First-principles data

- Si<sub>3</sub>GeSn<sub>2</sub> (#44): MACE-MPA-0 (machine-learned potential) cell volume V (Z = 2) 302.7 Å³
- Li2AgSb (Amm2): PET-MAD-S 1.6 (machine-learned potential) cell volume V (8 atoms) 199.5 Å³
- Fe<sub>3</sub>Co<sub>2</sub>Si<sub>2</sub> (#115): r²SCAN cell volume V 81.62 Å³, number of atoms in the cell 7, volume per atom 11.66 Å³
- Ba<sub>2</sub>Zr<sub>7</sub>O<sub>16</sub> (#148): r²SCAN cell volume V (hexagonal axes) 988.5 Å³, number of formula units Z 3
- InRhO<sub>3</sub> (#148): r²SCAN cell volume V (hexagonal axes) 350.7 Å³, number of formula units Z 6, volume per atom 11.69 Å³
- BaPt<sub>2</sub>Cu<sub>2</sub>Au (#66): LDA cell volume V 428.7 Å³, number of formula units Z 4
- MnIrPtAu (#47): HSE06 (remark: not the ground state) cell volume V 61.39 Å³, number of atoms in the cell 4
- AgAuF4 (C2/c): r²SCAN+rVV10 cell volume V (24 atoms) 325.0 Å³
- Fe<sub>2</sub>(C<sub>2</sub>H<sub>10</sub>N<sub>2</sub>)(SO<sub>4</sub>)<sub>2</sub>F<sub>2</sub>·2H<sub>2</sub>O (#2): r²SCAN+rVV10 cell volume V (Z = 1) 295.5 Å³
- Ta<sub>3</sub>NbC<sub>2</sub>N<sub>2</sub> (#187): r²SCAN cell volume V 89.07 Å³, number of formula units Z 1
- Ba<sub>2</sub>OHI (#12): r²SCAN+D3(BJ)-ATM cell volume V 567.0 Å³, number of formula units Z 4
- Be3ZnO4 (Amm2): MACE-MPA-0 (machine-learned potential) cell volume V (Z = 2) 138.4 Å³
- Ag<sub>4</sub>Au<sub>2</sub>TaNbS<sub>8</sub> (#115): r²SCAN+SOC cell volume V 433.9 Å³, number of formula units Z 1
- InGaPAs (Pmn21): GGA-PBE cell volume V 200.2 Å³, number of formula units Z 2, volume per atom 25.02 Å³
- La<sub>4</sub>Cd<sub>3</sub>In (#166): r²SCAN cell volume V (hexagonal axes, 24 atoms) 735.1 Å³
- C<sub>4</sub>H<sub>4</sub>N<sub>8</sub> (#14): PET-MAD-S 1.6+D3(BJ) (machine-learned potential) cell volume V 322.2 Å³, number of atoms in the cell 32